{"formula": "LaSnB12", "sg": "Fm-3m", "xc": "DFT (r2SCAN)", "ΔE_hull [meV/atom]": 115, "cohesive energy (E_coh) [eV/atom]": 6.02, "D(EF) [per eV per atom]": 0.08, "bare Sommerfeld coefficient [mJ/(mol K²)]": 2.8, "theoretical density [g cm⁻³]": 4.43, "formation energy with SOC [eV/atom]": -0.197}
{"formula": "LaPdPt2Ga2", "sg": "#164", "xc": "DFT (r2SCAN)", "ΔE_hull [meV/atom]": 0.0, "cohesive energy (E_coh) [eV/atom]": 5.18, "D(EF) [per eV per atom]": 0.37, "bare Sommerfeld coefficient [mJ/(mol K²)]": 5.16, "theoretical density [g cm⁻³]": 11.43, "formation energy with SOC [eV/atom]": -0.983}